Computed values

Calculations on Bi1 C1 Ca1 F1 O4 (Pcca, No. 54) with r2SCAN meta-GGA yield an avg. Bader vol. (Ca) of 11.3 Å^3, an avg. Bader vol. (Bi) of 18.3 Å^3, an avg. Bader vol. (C) of 2.7 Å^3, an avg. Bader vol. (O) of 13.0 Å^3 and an avg. Bader vol. (F) of 13.3 Å^3.

Calculations on MgZrGa2 (P4/mmm) with r2SCAN meta-GGA yield an avg. Bader vol. (Mg) of 6.0 Å^3, an avg. Bader vol. (Zr) of 17.6 Å^3 and an avg. Bader vol. (Ga) of 23.9 Å^3.

With r2SCAN+rVV10, we obtain for C2H2N4O2 (P2_1/c, No. 14) an avg. Bader vol. (C) of 6.8 Å^3, an avg. Bader vol. (H) of 3.5 Å^3, an avg. Bader vol. (O) of 15.8 Å^3 and an avg. Bader vol. (N) of 11.9 Å^3.

Calculations on C13H7Cl2F4Hg2NO2 (P2_1, No. 4) with r2SCAN+rVV10 yield an avg. Bader vol. (F) of 15.6 Å^3.

Calculations on henmilite (Ca2Cu[B(OH)4]2(OH)4) with r2SCAN+U yield an avg. Bader vol. (Ca) of 11.7 Å^3, an avg. Bader vol. (Cu) of 11.3 Å^3, an avg. Bader vol. (H) of 2.2 Å^3, an avg. Bader vol. (B) of 1.2 Å^3 and an avg. Bader vol. (O) of 15.0 Å^3.

With r2SCAN+rVV10, we obtain for As3 Ba5 (P6_3/mcm, No. 193) an avg. Bader vol. (Ba) of 31.3 Å^3 and an avg. Bader vol. (As) of 43.6 Å^3.

Calculations on CaMnIn4O8 (R3m) with r2SCAN+U yield an avg. Bader vol. (Ca) of 13.1 Å^3, an avg. Bader vol. (Mn) of 10.0 Å^3, an avg. Bader vol. (In) of 12.8 Å^3 and an avg. Bader vol. (O) of 14.7 Å^3.

With r2SCAN meta-GGA, we obtain for In3 Ir1 Y8 (P6_3mc, No. 186) an avg. Bader vol. (Y) of 19.5 Å^3, an avg. Bader vol. (Ir) of 43.1 Å^3 and an avg. Bader vol. (In) of 45.2 Å^3.

With r2SCAN+rVV10, we obtain for Tl2CdSiTe4 (I-42m) an avg. Bader vol. (Tl) of 29.3 Å^3, an avg. Bader vol. (Cd) of 22.1 Å^3, an avg. Bader vol. (Si) of 16.0 Å^3 and an avg. Bader vol. (Te) of 38.8 Å^3.

Calculations on Re4 V5 (I4/mmm, No. 139) with r2SCAN meta-GGA yield an avg. Bader vol. (V) of 10.4 Å^3 and an avg. Bader vol. (Re) of 18.0 Å^3.

Calculations on Eu2 Ir1 Li1 O6 (P2_1/c, No. 14) with r2SCAN meta-GGA yield an avg. Bader vol. (Li) of 2.9 Å^3, an avg. Bader vol. (Eu) of 15.0 Å^3, an avg. Bader vol. (Ir) of 10.6 Å^3 and an avg. Bader vol. (O) of 12.4 Å^3.

Calculations on Ca5 P8 (C2/m, No. 12) with r2SCAN meta-GGA yield an avg. Bader vol. (Ca) of 14.0 Å^3 and an avg. Bader vol. (P) of 27.8 Å^3.

Calculations on Ba2 Mg1 O6 Ta1 (Fm-3m, No. 225) with r2SCAN meta-GGA yield an avg. Bader vol. (Ba) of 21.6 Å^3, an avg. Bader vol. (Mg) of 4.7 Å^3, an avg. Bader vol. (Ta) of 8.8 Å^3 and an avg. Bader vol. (O) of 13.5 Å^3.

Calculations on Cr5 Ni5 Rh2 (C2/m, No. 12) with r2SCAN meta-GGA yield an avg. Bader vol. (Cr) of 10.5 Å^3, an avg. Bader vol. (Ni) of 12.3 Å^3 and an avg. Bader vol. (Rh) of 15.6 Å^3.

Calculations on Br4 Cs2 Cu1 I2 (I4/mmm, No. 139) with r2SCAN+rVV10 yield an avg. Bader vol. (Cs) of 38.7 Å^3, an avg. Bader vol. (Cu) of 12.4 Å^3, an avg. Bader vol. (I) of 41.7 Å^3 and an avg. Bader vol. (Br) of 36.4 Å^3.

With r2SCAN meta-GGA, we obtain for Na1 O12 P3 Sn1 Ti1 (R3c, No. 161) an avg. Bader vol. (Na) of 9.4 Å^3, an avg. Bader vol. (Ti) of 6.9 Å^3, an avg. Bader vol. (Sn) of 9.2 Å^3, an avg. Bader vol. (P) of 2.8 Å^3 and an avg. Bader vol. (O) of 16.4 Å^3.

Calculations on antiperovskite Ca3SnN with r2SCAN meta-GGA yield an avg. Bader vol. (Ca) of 14.5 Å^3, an avg. Bader vol. (Sn) of 52.8 Å^3 and an avg. Bader vol. (N) of 20.3 Å^3.

With r2SCAN meta-GGA, we obtain for Co2 Sn1 Zr1 (P6_3/mmc, No. 194) an avg. Bader vol. (Co) of 15.2 Å^3, an avg. Bader vol. (Zr) of 14.0 Å^3 and an avg. Bader vol. (Sn) of 20.6 Å^3.

With r2SCAN meta-GGA, we obtain for triclinic CaGe2O5 an avg. Bader vol. (Ca) of 11.6 Å^3, an avg. Bader vol. (Ge) of 6.8 Å^3 and an avg. Bader vol. (O) of 13.1 Å^3.

With r2SCAN+rVV10, we obtain for C6H6CdCl2N4 (P2_1/c, No. 14) an avg. Bader vol. (Cd) of 15.9 Å^3, an avg. Bader vol. (C) of 9.2 Å^3, an avg. Bader vol. (N) of 13.8 Å^3, an avg. Bader vol. (H) of 5.4 Å^3 and an avg. Bader vol. (Cl) of 32.3 Å^3.

Calculations on C6H3ONCl4 (P-1, No. 2) with r2SCAN+rVV10 yield an avg. Bader vol. (C) of 8.7 Å^3, an avg. Bader vol. (H) of 5.0 Å^3, an avg. Bader vol. (O) of 17.9 Å^3, an avg. Bader vol. (N) of 12.8 Å^3 and an avg. Bader vol. (Cl) of 29.5 Å^3.

With r2SCAN meta-GGA, we obtain for Ge1 Pt1 Y2 (P2_1/m, No. 11) an avg. Bader vol. (Y) of 15.8 Å^3, an avg. Bader vol. (Pt) of 30.8 Å^3 and an avg. Bader vol. (Ge) of 28.9 Å^3.

Calculations on Dy4 Sb3 (I-43d, No. 220) with r2SCAN+rVV10 yield an avg. Bader vol. (Dy) of 19.1 Å^3 and an avg. Bader vol. (Sb) of 37.7 Å^3.

With r2SCAN meta-GGA, we obtain for Ag1 As1 La1 O1 (P4/nmm, No. 129) an avg. Bader vol. (La) of 20.1 Å^3, an avg. Bader vol. (Ag) of 19.2 Å^3, an avg. Bader vol. (As) of 26.6 Å^3 and an avg. Bader vol. (O) of 13.4 Å^3.

Calculations on As5 Sb1 Y7 (Cmcm, No. 63) with r2SCAN+rVV10 yield an avg. Bader vol. (Y) of 17.5 Å^3, an avg. Bader vol. (Sb) of 46.0 Å^3 and an avg. Bader vol. (As) of 33.7 Å^3.

With r2SCAN meta-GGA, we obtain for Au1 La2 Pt1 (Amm2, No. 38) an avg. Bader vol. (La) of 22.6 Å^3, an avg. Bader vol. (Pt) of 30.7 Å^3 and an avg. Bader vol. (Au) of 29.9 Å^3.

Calculations on Na4PdP2S8 (P-1) with r2SCAN meta-GGA yield an avg. Bader vol. (Na) of 10.2 Å^3, an avg. Bader vol. (Pd) of 21.4 Å^3, an avg. Bader vol. (P) of 10.4 Å^3 and an avg. Bader vol. (S) of 32.0 Å^3.

Calculations on Ag3VO4 (C2/c) with r2SCAN meta-GGA yield an avg. Bader vol. (Ag) of 18.3 Å^3, an avg. Bader vol. (V) of 7.4 Å^3 and an avg. Bader vol. (O) of 13.3 Å^3.

Calculations on Co4 O8 Zn1 (C2/m, No. 12) with r2SCAN+U yield an avg. Bader vol. (Zn) of 9.3 Å^3, an avg. Bader vol. (Co) of 6.9 Å^3 and an avg. Bader vol. (O) of 11.9 Å^3.

Calculations on 2H-niobium(IV) sulfide with r2SCAN+rVV10 yield an avg. Bader vol. (Nb) of 12.6 Å^3 and an avg. Bader vol. (S) of 23.0 Å^3.

With r2SCAN meta-GGA, we obtain for Cu3 S8 V4 (Cm, No. 8) an avg. Bader vol. (Cu) of 13.3 Å^3, an avg. Bader vol. (V) of 9.5 Å^3 and an avg. Bader vol. (S) of 22.0 Å^3.

Calculations on thallous tungstate (P-3m1, No. 164) with r2SCAN meta-GGA yield an avg. Bader vol. (Tl) of 29.8 Å^3, an avg. Bader vol. (W) of 11.6 Å^3 and an avg. Bader vol. (O) of 17.2 Å^3.